[rev-vdW-DF2] P4Se3 in R3m: unit cell volume (hexagonal axes) = 539.9 Å³, number of formula units Z = 3
[AM05] RaCaSeTe in R3m: cell volume V (hexagonal axes) = 420.6 Å³, number of atoms in the cell = 12
[PET-OMAD-S+D3(BJ) (machine-learned potential)] AsGa₂In₃P₄ in #44: unit cell volume (20 atoms) = 461.0 Å³
[PBE] Ca₂Mn₂NiSb₄ in #99: unit-cell volume = 209.5 Å³, number of formula units Z = 1, volume per atom = 23.28 Å³
[r²SCAN] CaIn₇Ir₂ in #139: conventional cell volume = 455.5 Å³, number of atoms in the cell = 20, volume per atom = 22.78 Å³
[PET-OMat-S (machine-learned potential)] C₂NbV in #74: cell volume = 330.0 Å³, number of formula units Z = 8
[r²SCAN] In₃La₃Pb₂Rh in #189: unit-cell volume (9 atoms) = 248.9 Å³
[r²SCAN] CdHgC4N4Se3S in P1: volume of the conventional unit cell = 313.7 Å³, number of formula units Z = 1
[r²SCAN] RuZr₃ in #123: unit cell volume (4 atoms) = 80.52 Å³
[PBEsol] AgCuGeS₃SeSr in #1: volume of the conventional unit cell = 169.5 Å³, number of atoms in the cell = 8, volume per atom = 21.19 Å³
[r²SCAN] RbLiHfF6 in P312: volume of the conventional unit cell = 153.6 Å³, number of formula units Z = 1
[SOGGA11] TiCoPtAl in I-4m2: cell volume (Z = 2) = 112.7 Å³
[PBE] Co₂Cu₂Pt in #160: volume of the conventional unit cell (hexagonal axes, 15 atoms) = 188.9 Å³, volume per atom = 12.60 Å³
[r²SCAN] FK₃Se in #221: unit cell volume = 132.1 Å³, number of atoms in the cell = 5, volume per atom = 26.42 Å³
[r2SCAN+rVV10] AlGaNP in #160: unit-cell volume (hexagonal axes, Z = 3) = 184.9 Å³
[PET-OMat-S (machine-learned potential)] Sc2TiPd3 in P2/m: unit cell volume (Z = 1) = 105.6 Å³
[r²SCAN] AlP2O5N in F222: unit-cell volume = 1436 Å³, number of atoms in the cell = 72
[RPBE] BaBr₂F₂Mg in #8: volume of the conventional unit cell = 627.4 Å³, number of formula units Z = 4
[rev-vdW-DF2] NiGeS2 in P4/nmm: cell volume = 150.0 Å³, number of atoms in the cell = 8
[rev-vdW-DF2] MoO₇TeZn₂ in #4: unit cell volume (Z = 2) = 315.0 Å³
[r²SCAN] RbZn13 in Fm-3c: unit-cell volume (Z = 8) = 1821 Å³
[TM] SrSc2ZrO6 in P4/mmm: cell volume V = 127.3 Å³, number of formula units Z = 1, volume per atom = 12.73 Å³
[PET-MAD-S 1.6 (machine-learned potential)] C₃Ga₂Zr₅ in #166: volume of the unit cell (hexagonal axes, 30 atoms) = 487.3 Å³
[r²SCAN] CN₂OZr₄ in #166: cell volume (hexagonal axes) = 295.4 Å³, number of atoms in the cell = 24
[HSE06] As₂Cd₂Ra in #164: unit-cell volume (Z = 1) = 144.1 Å³
[revTPSS] CsCl-type CdLa in #221: unit cell volume = 58.19 Å³, number of atoms in the cell = 2
[PET-OMAD-S (machine-learned potential)] Mg4ZrSnSi2N8 in P1: cell volume (16 atoms) = 194.6 Å³, volume per atom = 12.16 Å³
[r2SCAN+D4] rhombohedral CuI in #166: unit cell volume (hexagonal axes, 12 atoms) = 318.1 Å³, volume per atom = 26.51 Å³
[r²SCAN] GaLaS₅Sr₂ in #68: cell volume V (Z = 8) = 1750 Å³, volume per atom = 24.31 Å³
[PBE] Ag₃CuI₄ in #215: volume of the conventional unit cell (Z = 1) = 275.5 Å³
[r²SCAN] tetragonal Si₂Y: unit cell volume = 230.2 Å³, number of atoms in the cell = 12, volume per atom = 19.18 Å³
[EAM (force field)] Co₂Fe₅Ni₃ in #123: volume of the conventional unit cell (Z = 1) = 113.6 Å³